formula, space group, case, theory, remark, result
tetragonal InCu4Sr2Ge3, P-4m2, "neutral V_Ge (4-fold site), pure-element reservoirs, 30-atom supercell", OFR2, doubtful: it includes the strain energy of another functional's geometry, formation energy 1.4 eV
monoclinic C13H16O5, C2, -, r2SCAN with spin–orbit coupling, -, r²SCAN bandgap including SOC 4.06 eV